| Crystal | Symmetry | Case | Functional | Result | experiment |
|---|---|---|---|---|---|
| wurtsalt ZnZrN2 | P3m1 | - | harmonic phonons in HSE06 (as a correction to r2SCAN's) | high-to-low edge ratio of the lowest-lying vibrational band gap with the HSE06 hybrid functional (1 for a gapless spectrum) 1.12; harmonic ZPVE at the HSE06 level 64.2 meV per atom; vibrational entropy at 298 K (HSE06) 81.2 J/(mol K); HSE06 harmonic constant-volume heat capacity CV at 298 K 77.2 J/(mol K) | - |
| HfV2O7 | Pa-3 | element: V | harmonic phonons in HSE06 (as a correction to r2SCAN's) | high-to-low edge ratio of the lowest-lying vibrational band gap with the HSE06 hybrid functional (1 for a gapless spectrum) 1.11; harmonic ZPVE at the HSE06 level 73.7 meV per atom; vibrational entropy at 298 K (HSE06) 213 J/(mol K); HSE06 harmonic constant-volume heat capacity CV at 298 K 183 J/(mol K); V phonon band center from HSE06 448 cm-1; ⟨F⟩_V (HSE06) 841 N/m | - |
| Sb₂O₃ | Pccn, no. 56 | - | harmonic phonons in HSE06+D3 (as a correction to r2SCAN+rVV10's) | high-to-low edge ratio of the lowest-lying vibrational band gap with the HSE06 hybrid functional (1 for a gapless spectrum) 1; harmonic ZPVE at the HSE06 level 60.0 meV per atom; vibrational entropy at 298 K (HSE06) 122.0 J/(mol K); HSE06 harmonic constant-volume heat capacity CV at 298 K 98.5 J/(mol K) | standard entropy = 123 J/(mol K) (valentinite, 298.15 K), heat capacity = 24.23 cal/(mol K) (orthorhombic, 298 K) |
| chalcopyrite NaPN2 | I-42d | - | harmonic phonons in HSE06 (as a correction to r2SCAN's) | high-to-low edge ratio of the lowest-lying vibrational band gap with the HSE06 hybrid functional (1 for a gapless spectrum) 1.21; harmonic ZPVE at the HSE06 level 96.6 meV per atom; vibrational entropy at 298 K (HSE06) 56.0 J/(mol K); HSE06 harmonic constant-volume heat capacity CV at 298 K 62.4 J/(mol K) | - |
| V₂Ru₄ZnSn | P4/mmm, no. 123 | element: Sn | harmonic phonons in HSE06 (as a correction to r2SCAN's) | high-to-low edge ratio of the lowest-lying vibrational band gap with the HSE06 hybrid functional (1 for a gapless spectrum) 1; harmonic ZPVE at the HSE06 level 37.5 meV per atom; vibrational entropy at 298 K (HSE06) 223.2 J/(mol K); HSE06 harmonic constant-volume heat capacity CV at 298 K 184.0 J/(mol K); Sn phonon band center from HSE06 191 cm-1; ⟨F⟩_Sn (HSE06) 289 N/m | - |
| Si₂B₂O₇ | Pmn2₁, no. 31 | - | harmonic phonons in HSE06 (as a correction to r2SCAN's) | high-to-low edge ratio of the lowest-lying vibrational band gap with the HSE06 hybrid functional (1 for a gapless spectrum) 1.03; harmonic ZPVE at the HSE06 level 118.3 meV per atom; vibrational entropy at 298 K (HSE06) 114 J/(mol K); HSE06 harmonic constant-volume heat capacity CV at 298 K 144 J/(mol K) | - |
| Cu₃VTeS₃ | R3m, no. 160 | element: Cu | harmonic phonons in HSE06 (as a correction to r2SCAN's) | high-to-low edge ratio of the lowest-lying vibrational band gap with the HSE06 hybrid functional (1 for a gapless spectrum) 1.17; harmonic ZPVE at the HSE06 level 39.0 meV per atom; vibrational entropy at 298 K (HSE06) 247.2 J/(mol K); HSE06 harmonic constant-volume heat capacity CV at 298 K 179.2 J/(mol K); Cu phonon band center from HSE06 134 cm-1; ⟨F⟩_Cu (HSE06) 82 N/m | - |
| ZnBeO₂ | Pna2₁, no. 33 | - | harmonic phonons in HSE06 (as a correction to r2SCAN's) | high-to-low edge ratio of the lowest-lying vibrational band gap with the HSE06 hybrid functional (1 for a gapless spectrum) 1.4; harmonic ZPVE at the HSE06 level 86.5 meV per atom; vibrational entropy at 298 K (HSE06) 56.0 J/(mol K); HSE06 harmonic constant-volume heat capacity CV at 298 K 65.6 J/(mol K) | - |
| MgWO₄ | F-43m, no. 216 | element: Mg | harmonic phonons in HSE06 (as a correction to r2SCAN's) | high-to-low edge ratio of the lowest-lying vibrational band gap with the HSE06 hybrid functional (1 for a gapless spectrum) 2; harmonic ZPVE at the HSE06 level 73.5 meV per atom; vibrational entropy at 298 K (HSE06) 144.0 J/(mol K); HSE06 harmonic constant-volume heat capacity CV at 298 K 109.2 J/(mol K); Mg phonon band center from HSE06 363 cm-1; ⟨F⟩_Mg (HSE06) 206 N/m | MgWO4 (P2/c): heat capacity = 26.14 cal/(mol K) (298 K); MgWO4 (monoclinic, P2/c): standard entropy = 101 J/(mol K) (298 K) |
| Li₇NbO₆ | P1, no. 1 | element: Li | harmonic phonons in HSE06 (as a correction to r2SCAN's) | high-to-low edge ratio of the lowest-lying vibrational band gap with the HSE06 hybrid functional (1 for a gapless spectrum) 1.01; harmonic ZPVE at the HSE06 level 76.8 meV per atom; vibrational entropy at 298 K (HSE06) 204 J/(mol K); HSE06 harmonic constant-volume heat capacity CV at 298 K 249 J/(mol K); Li phonon band center from HSE06 431 cm-1; ⟨F⟩_Li (HSE06) 86.8 N/m | - |
| CrN₂ | P-6m2, no. 187 | - | harmonic phonons in HSE06 (as a correction to r2SCAN's) | high-to-low edge ratio of the lowest-lying vibrational band gap with the HSE06 hybrid functional (1 for a gapless spectrum) 1.27; harmonic ZPVE at the HSE06 level 118.6 meV per atom; vibrational entropy at 298 K (HSE06) 22.2 J/(mol K); HSE06 harmonic constant-volume heat capacity CV at 298 K 38.1 J/(mol K) | - |
| TeO₂ | Pca2₁, no. 29 | - | harmonic phonons in HSE06+D3 (as a correction to r2SCAN+rVV10's) | high-to-low edge ratio of the lowest-lying vibrational band gap with the HSE06 hybrid functional (1 for a gapless spectrum) 1.17; harmonic ZPVE at the HSE06 level 63.4 meV per atom; vibrational entropy at 298 K (HSE06) 66.3 J/(mol K); HSE06 harmonic constant-volume heat capacity CV at 298 K 58.2 J/(mol K) | TeO2 (P41212): standard entropy = 17.7 cal/(mol K) (298 K), heat capacity = 15.89 cal/(mol K) (298 K) |